Task: estimate the r²SCAN result for Ta2Nb5Ni6 (space group R-3m, no. 166).
Answer: shear modulus G 94.4 GPa, Young's modulus of elasticity 247 GPa, Poisson's ratio (μ) 0.31, ρ_calc 10.5 g/cc, bulk modulus B 217 GPa and A^U 0.13

Q: What does r²SCAN give for Ti2MnCoRh2Al2 (space group P-4m2)?
A: The magnetization is 0.17 T and the spin polarization of the density of states at the Fermi level is -28 %.

Q: What does rVV10 give for Ga4TeSe2S (space group Pm, no. 6)?
A: The conduction-band effective mass is 0.10 m_0.

Task: estimate the r²SCAN result for Sr6InAl2 (space group Immm, no. 71).
Answer: ΔHf -0.21 eV atom⁻¹

Experimentally, IrAs2 (P21/c) has an optical gap of 1.0 eV (arsenopyrite type, powder, 298 K, approximate value, diffuse reflectance).
Q: What does BEEF-vdW give for iridarsenite (IrAs2)?
A: The calculated electronic band gap is 0.78 eV.

Task: estimate the r2SCAN+rVV10 result for Ba2SnTe2S2 (space group P21/m) (at 600 K).
Answer: median MFP of heat-carrying phonons 7.0 nm, thermal-conductivity-weighted median phonon group velocity 1.6 km s⁻¹ and median τ of heat-carrying phonons 3.9 ps

Q: What does r2SCAN+U+rVV10 give for RbLiWBr6 (space group C2/c, no. 15)?
A: The magnitude of the W spin magnetic moment with spin-orbit coupling is 1.38 Bohr magnetons.

Task: estimate the r2SCAN+U result for NiRuTeO6 (space group P-31c, no. 163).
Answer: density of electronic states at εF 0.11 per eV per atom

Q: What does r²SCAN give for Y4MgIn3 (space group I4/mmm, no. 139)?
A: The shear modulus G is 28.8 GPa, the Young's modulus of elasticity is 74.1 GPa, the Poisson's ratio (μ) is 0.29, the ρ_calc is 5.67 g/cc, the bulk modulus B is 58.3 GPa and the A^U is 4.3.

Task: estimate the r²SCAN result for LaScSn (space group I4/mmm, no. 139).
Answer: Sc–Sn nearest-neighbor distance 3.08 angstrom and La–Sn nearest-neighbor distance 3.37 angstrom

Task: estimate the r²SCAN result for La2Rh (space group Cmcm, no. 63).
Answer: free-carrier plasma energy without interband screening 3.46 eV, minimum unscreened plasma energy over polarizations 2.97 eV, lowest plasmon energy 10.87 eV, plasmonic FOM (−Re ε/Im ε) at 633 nm 0.31, solar absorptance αs (opaque) 40 % and visible light transmission (VLT) through a 10 nm film 30 %

Task: estimate the r²SCAN result for a dilute solid solution of aluminum in HfMoN2 (space group Pnma, no. 62) (remark: it replaces Hf; with a chemical potential of -2.92 eV for the replaced atom).
Answer: heat of solution ΔH_sol from the pure element -0.42 eV